Within PBEsol+DMFT, PtCo4Pd (space group No. 156) is found to have a Sommerfeld coefficient of 115.14 mJ/(mol K²).